DFT results

[r2SCAN+rVV10] Ir (001) on TiO2 (100) (rutile type): interfacial spacing d = 1.57 Å
[DFT-HSE06] Sn5Ge3O12 [R-3]: theoretical bandgap energy = 3.37 eV